Computed values

With r2SCAN, we obtain for Zr3C in Pnma a mass density of 6.20 g cm⁻³, an energy above the lowest-energy combination of other phases of 90 meV per atom, a cohesive energy per atom of 6.64 eV/atom and an electronic density of states at the Fermi level N(E_F) of 0.72 per eV per atom. With HSE06, we obtain for CaRuFeSi2 in I-4m2, #119 a near-Fermi-level density of states (DOS, window half-width ≈ 0.4 eV) of 0.414 states/eV per atom. Calculations on LuCuZrS4 in Imma, #74 with r2SCAN yield an occupation n_5d per Lu atom of 1.9, an occupation n_4f per Lu atom of 14, a centre of gravity of the occupied Lu 4f states with respect to the top of the valence band of -4.44 eV, an occupation n_3d per Cu atom of 9.7, a centre of gravity of the occupied Cu 3d states with respect to the top of the valence band of -1.51 eV and an occupation n_4d per Zr atom of 2.6. Calculations on Ni5CuAl6 in Cmmm, #65 with r2SCAN yield a Ni 3d contribution to N(E_F) in states per eV per Ni atom of 0.40, a Cu 3d contribution to N(E_F) in states per eV per Cu atom of 0.072 and an Al 3p contribution to N(E_F) in states per eV per Al atom of 0.22. Calculations on KNaWCl6 in P-31c with r2SCAN+U+rVV10 yield a μ_0M_s of 0.092 T. With HSE06 + SOC, we obtain for Sr6N2Te3 in I4/mmm, #139 a thermopower of the undoped material at 900 K assuming DOS-proportional scattering of -785 μV K⁻¹. With MACE-MPA-0 (machine-learned potential), we obtain for GaIn2B2As5 in Cm, #8 a V/N of 21.4 Å^3/atom. With r2SCAN+rVV10, we obtain for BaAl2Te4 in Cccm, #66 a size of the Al NMR quadrupolar coupling C_Q of 1.12 MHz and a position of the highest-frequency peak in the aluminum NQR spectrum of 0.330 MHz. In the lab, CeO2 (Fm-3m) shows a = 5.411 Å (fluorite, powder, after six TPR/OSC redox cycles, XRD). Calculations on ceria (CeO2) in Fm-3m, #225 with vdW-DF2 yield a lattice constant a of 5.587 Å. Calculations on Ge2TcO6 in P-31m, #162 with r2SCAN yield a net spin moment of 0.00 μB per atom. With r2SCAN-L, we obtain for Sc3AlO in Pm-3m, #221 (+1.5% biaxial strain parallel to (111)) a calculated electronic band gap of 0.00 eV. With HSE06, we obtain for OsRuFe2P4 in Pm, #6 (remark: doubtful: it includes the strain energy of another functional's geometry) a ΔE_f of -0.35 eV/atom.